First-principles data

Compound & Symmetry & Case & Method & Core-level shift in the initial-state approximation [eV] \\
\hline
Pd(NO$_3$)$_2$ & P2$_1$/c, no. 14 & Pd 3d XPS peak, reference: palladium, in space group 225 & DFT-r2SCAN & -0.09 \\
Ba$_2$BiCoO$_6$ & I4/mmm, no. 139 & Co 2p XPS peak, reference: CoTe2, in space group 164 & DFT-r2SCAN & 2.14 \\
Sr$_6$Rh$_5$O$_{15}$ & R32, no. 155 & O 1s XPS peak, reference: IrO2, in space group 136 & DFT-r2SCAN & -1.48 \\